With r2SCAN, we obtain for NaAlSi (P4/nmm) an imaginary part of the interband dielectric function at 0.5 eV of 0.97, an imaginary part of the interband dielectric function at 0.75 eV of 3.0, an imaginary part of the interband dielectric function at 1 eV of 1.8, an imaginary part of the interband dielectric function at 1.25 eV of 2.0, an imaginary part of the interband dielectric function at 1.5 eV of 2.2 and an imaginary part of the interband dielectric function at 2 eV of 3.1.
With r2SCAN, we obtain for BaZnGa2Si (Imm2) an imaginary part of the interband dielectric function at 3 eV of 19 and an imaginary part of the interband dielectric function at 5 eV of 6.6.
With r2SCAN, we obtain for Ba4PdZn3 (Pmm2) an imaginary part of the interband dielectric function at 0.5 eV of 65, an imaginary part of the interband dielectric function at 0.75 eV of 40, an imaginary part of the interband dielectric function at 1 eV of 29, an imaginary part of the interband dielectric function at 1.25 eV of 23, an imaginary part of the interband dielectric function at 1.5 eV of 17 and an imaginary part of the interband dielectric function at 2 eV of 9.3.
With r2SCAN, we obtain for Y2Al2Ge (Cmcm) an imaginary part of the interband dielectric function at 3 eV of 15 and an imaginary part of the interband dielectric function at 5 eV of 9.6.
Calculations on SmPdP (P6_3/mmc) with r2SCAN yield an imaginary part of the interband dielectric function at 0.5 eV of 3.0, an imaginary part of the interband dielectric function at 0.75 eV of 2.1, an imaginary part of the interband dielectric function at 1 eV of 2.3, an imaginary part of the interband dielectric function at 1.25 eV of 9.3, an imaginary part of the interband dielectric function at 1.5 eV of 27 and an imaginary part of the interband dielectric function at 2 eV of 19.
Calculations on Ag2CuSnSe3S (Cm) with r2SCAN+rVV10 yield an imaginary part of the interband dielectric function at 0.5 eV of 17, an imaginary part of the interband dielectric function at 0.75 eV of 11, an imaginary part of the interband dielectric function at 1 eV of 5.3, an imaginary part of the interband dielectric function at 1.25 eV of 1.5, an imaginary part of the interband dielectric function at 1.5 eV of 1.8 and an imaginary part of the interband dielectric function at 2 eV of 5.4.
With r2SCAN, we obtain for LiAuSn (P63/mmc) an imaginary part of the interband dielectric function at 0.5 eV of 42, an imaginary part of the interband dielectric function at 0.75 eV of 43, an imaginary part of the interband dielectric function at 1 eV of 24, an imaginary part of the interband dielectric function at 1.25 eV of 21, an imaginary part of the interband dielectric function at 1.5 eV of 22 and an imaginary part of the interband dielectric function at 2 eV of 23.
Calculations on Nb6VSn (Cmmm) with r2SCAN yield an imaginary part of the interband dielectric function at 0.5 eV of 111, an imaginary part of the interband dielectric function at 0.75 eV of 71, an imaginary part of the interband dielectric function at 1 eV of 53, an imaginary part of the interband dielectric function at 1.25 eV of 49, an imaginary part of the interband dielectric function at 1.5 eV of 36 and an imaginary part of the interband dielectric function at 2 eV of 27.
Calculations on Zr5InSb2 (I4/mcm) with r2SCAN yield an imaginary part of the interband dielectric function at 0.5 eV of 66, an imaginary part of the interband dielectric function at 0.75 eV of 43, an imaginary part of the interband dielectric function at 1 eV of 36, an imaginary part of the interband dielectric function at 1.25 eV of 24, an imaginary part of the interband dielectric function at 1.5 eV of 21 and an imaginary part of the interband dielectric function at 2 eV of 15.
Calculations on ThHf2N4 (Cmcm) with r2SCAN yield an imaginary part of the interband dielectric function at 3 eV of 3.7 and an imaginary part of the interband dielectric function at 5 eV of 6.4.
Calculations on Zr3Pd (Pm-3n) with r2SCAN yield an imaginary part of the interband dielectric function at 0.5 eV of 80, an imaginary part of the interband dielectric function at 0.75 eV of 64, an imaginary part of the interband dielectric function at 1 eV of 54, an imaginary part of the interband dielectric function at 1.25 eV of 42, an imaginary part of the interband dielectric function at 1.5 eV of 43 and an imaginary part of the interband dielectric function at 2 eV of 27.
Calculations on BaPdPtGa2 (P4/nmm) with r2SCAN yield an imaginary part of the interband dielectric function at 0.5 eV of 62, an imaginary part of the interband dielectric function at 0.75 eV of 46, an imaginary part of the interband dielectric function at 1 eV of 35, an imaginary part of the interband dielectric function at 1.25 eV of 26, an imaginary part of the interband dielectric function at 1.5 eV of 22 and an imaginary part of the interband dielectric function at 2 eV of 13.